{"compound": "TiVC2", "space_group": "R-3m, rhombohedral", "method": "r²SCAN", "conventional cell volume (hexagonal axes) [Å³]": 114.2, "number of formula units Z": 3, "volume per atom [Å³]": 9.520}
{"compound": "Ga2S2Te", "space_group": "I4_1md, tetragonal", "method": "DFT-LDA", "unit cell volume [Å³]": 486.6, "number of atoms in the cell": 20}
{"compound": "LaMgPd2Zn", "space_group": "I-4m2, tetragonal", "method": "r²SCAN", "unit-cell volume (Z = 2) [Å³]": 202.5}
{"compound": "SnSi5C6", "space_group": "P3m1, trigonal", "method": "GGA-PBEsol", "conventional cell volume [Å³]": 134.7, "number of atoms in the cell": 12}
{"compound": "Ta3Ni", "space_group": "Pm-3n, cubic", "method": "GGA-PBE", "cell volume [Å³]": 132.3, "number of atoms in the cell": 8, "volume per atom [Å³]": 16.54}
{"compound": "GeCd2Zn3O6", "space_group": "R3, rhombohedral", "method": "HSE", "volume of the conventional unit cell (hexagonal axes, 36 atoms) [Å³]": 491.7}
{"compound": "Li3ScBi2", "space_group": "P-3m1", "method": "r²SCAN", "conventional cell volume [Å³]": 126.9, "number of atoms in the cell": 6}
{"compound": "LiSr2AgO4", "space_group": "P4/mmm, tetragonal", "method": "AM05", "volume of the conventional unit cell (8 atoms) [Å³]": 111.4}